Calculated properties

Crystal  Symmetry  Functional  Result
triclinic Cd3 Hg1 S1 Te4 Zn1  #1  PBEsol  unit-cell volume 307.6 Å³; number of formula units Z 1
tetragonal La1 Mn1 P2 Ru1  #119  SevenNet-l3i5 (machine-learned potential)  volume of the unit cell 171.0 Å³; number of atoms in the cell 10
monoclinic Sc6 Si2 Sn1 Te3  #12  r2SCAN  unit cell volume (Z = 2) 577.3 Å³
trigonal Ba2 Sn1 Te3  #164  PET-OMat-S (machine-learned potential)  conventional cell volume 244.2 Å³; number of atoms in the cell 6; volume per atom 40.70 Å³
hexagonal Cu1 Ir1 Li2  #187  r2SCAN  volume of the conventional unit cell (4 atoms) 52.24 Å³
tetragonal Be2 Cu1 Ga1 Te4  #82  HSE06+D3  volume of the conventional unit cell (16 atoms) 377.1 Å³
RePd9  P-6m2  LDA  cell volume (10 atoms) 142.5 Å³
cubic RbAu (rubidium auride)  #221  r2SCAN  volume of the unit cell (2 atoms) 68.89 Å³
monoclinic Cu2 S1 Si1 Te3 Zn1  #7  PBEsol  volume of the unit cell (Z = 2) 378.1 Å³
monoclinic Ga1 Li1 S1 Te1  #9  SevenNet-l3i5 (machine-learned potential)  conventional cell volume 408.4 Å³; number of formula units Z 4
rhombohedral ordered GeS0.4Se0.4Te0.2  #160  HSE06  unit cell volume (hexagonal axes) 694.7 Å³; number of atoms in the cell 30; volume per atom 23.16 Å³
orthorhombic Cd2 Mg1 O4 Zn1  #74  PBEsol  unit cell volume 358.6 Å³; number of formula units Z 4
Ti2CCl2 MXene  -  rVV10  cell volume V 78.80 Å³; number of atoms in the cell 5
triclinic Cd2 Mg1 Te6 Zn3  #1  PET-OMat-S (machine-learned potential)  unit cell volume 390.1 Å³; number of atoms in the cell 12; volume per atom 32.50 Å³
rock-salt SnAs  Fm-3m  r2SCAN  unit-cell volume (Z = 4) 190.1 Å³
orthorhombic Os1 Te3 Th1  #63  r2SCAN  conventional cell volume 516.2 Å³; number of formula units Z 4; volume per atom 25.81 Å³